K6MgH8 (#225) by r²SCAN (remark: the crystal is unstable) => H2 release energy 0.84 eV per molecule